DFT results

With r2SCAN meta-GGA, we obtain for cubic AlZnNiSc (F4̄3m) a cell volume of 233.9 Å³ and a number of formula units Z of 4. Calculations on tetragonal Al₂LiSc₃ (P4/mmm) with HSE06 hybrid DFT yield a unit-cell volume of 119.4 Å³, a number of atoms in the cell of 6 and a volume per atom of 19.90 Å³. With r²SCAN+rVV10, we obtain for trigonal Nb₁₈BiSb₁₀Te₃₁ (P3m1) a cell volume V (Z = 1) of 1442 Å³ and a volume per atom of 24.03 Å³. Calculations on rhombohedral SnNiSb₂ (R3m) with DFT (PBEsol) yield a unit-cell volume (hexagonal axes) of 331.1 Å³ and a number of formula units Z of 3. Calculations on LuAgCuAl (F-43m) with r2SCAN meta-GGA yield a conventional cell volume of 277.8 Å³ and a number of atoms in the cell of 16. Calculations on LuScV2O8 (I-4m2) with WC yield a cell volume of 292.1 Å³ and a number of formula units Z of 2. With PET-OMat-S (machine-learned potential), we obtain for tetragonal Ni₅Pd₂Fe (I4/mmm) a volume of the unit cell of 193.6 Å³ and a number of formula units Z of 2. Calculations on Y2ScCu2AgO6 (C2) with DFT-LDA yield a volume of the conventional unit cell of 340.0 Å³, a number of atoms in the cell of 24 and a volume per atom of 14.16 Å³. With DFT-LDA, we obtain for rock-salt zirconium nitride a volume of the conventional unit cell (Z = 4) of 92.46 Å³. With BEEF-vdW, we obtain for rhombohedral PbAg₄ (R3̄m) a volume of the unit cell (hexagonal axes, 15 atoms) of 324.6 Å³ and a volume per atom of 21.64 Å³. Calculations on monoclinic AlMgSe₂I (P2/m) with TPSS yield a unit cell volume of 140.3 Å³, a number of formula units Z of 1 and a volume per atom of 28.06 Å³. Calculations on Mn2NiMgAl4 (Pmmm) with DFT (PBE) yield a unit cell volume of 112.6 Å³ and a number of atoms in the cell of 8.